Calculated properties

tetragonal Ca<sub>2</sub>GePd<sub>4</sub>Sb<sub>3</sub> [P-4m2] by r2SCAN meta-GGA => states at Fermi level with spin-orbit coupling 0.50 per eV per atom
monoclinic P<sub>2</sub>S<sub>3</sub>SbSc<sub>6</sub> [C2/m] by r2SCAN meta-GGA => states at Fermi level with spin-orbit coupling 0.37 per eV per atom
trigonal Cr<sub>8</sub>InTa<sub>3</sub> [P3m1] by r2SCAN meta-GGA => states at Fermi level with spin-orbit coupling 0.56 per eV per atom
tetragonal CuRh<sub>2</sub>Te [I4/mmm] by r2SCAN meta-GGA => states at Fermi level with spin-orbit coupling 0.41 per eV per atom